Computed values

crystal, functional, closest atomic contact across the interface [Å], interface dipole potential [eV]
orthorhombic LaYO3 (110) with an orthorhombic CoB (001) overlayer, r2SCAN+rVV10, 1.37, 2.63